## Nb$_4$ZnC$_2$S in P-6m2
r2SCAN meta-GGA results
spectral width of the indefinite-permittivity range: 0.00 eV
mean imaginary dielectric constant ε₂ due to interband transitions at wavelengths of 800 to 2500 nm: 39

## Gd2Fe12P7 in Pm
r2SCAN meta-GGA results
remark: metallic, and in good metals electrons carry most of the heat
B/G ratio: 1.63
longitudinal sound velocity v$_L$: 5.52 km s⁻¹
transverse sound velocity: 3.20 km s⁻¹
average sound velocity: 3.56 km s⁻¹
Debye temperature θ$_D$: 451 K
minimal lattice thermal conductivity (k$_{min}$): 1.2 W/(m·K)

## Sr$_3$Rh$_3$P in C2/m
r2SCAN meta-GGA results
mean imaginary dielectric constant ε₂ due to interband transitions at wavelengths of 800 to 2500 nm: 20

## CsKAu2F8 in Imm2
DFT (PBEsol) results
ΔH$_f$: -1.76 eV atom⁻¹